Simulation summary

* baddeleyite-type hafnium oxide, defect pair of a substitutional zirconium impurity at the hafnium site and a hafnium vacancy (Zr_Hf–V_Hf): DFT-r2SCAN (remark: the host may rearrange around Zr_Hf–v_Hf(0); the host may rearrange around Zr_Hf–v_Hf(-1)) transition level above valence band (0/-1) 1.07 eV
* Zn3In2Se6 (R3), interstitial H: r2SCAN+rVV10 with HSE06 band edges transition level above valence band (+1/-1) 1.53 eV, transition level below conduction band (+1/-1) 0.35 eV
* B-tantalum pentoxide, silver interstitial (Agᵢ): r2SCAN with HSE06 band edges (remark: further charges may be stable) transition level above valence band (+3/+2) 1.15 eV, transition level below conduction band (+3/+2) 3.55 eV, transition level above valence band (+2/+1) 1.40 eV, transition level below conduction band (+2/+1) 3.30 eV, transition level above valence band (+1/0) 4.66 eV, transition level below conduction band (+1/0) 0.03 eV
* S2I2O11 (P21/c), interstitial H: r2SCAN+rVV10 with HSE06 band edges (remark: further charges may be stable) transition level above valence band (+1/-1) 3.10 eV, transition level below conduction band (+1/-1) 1.23 eV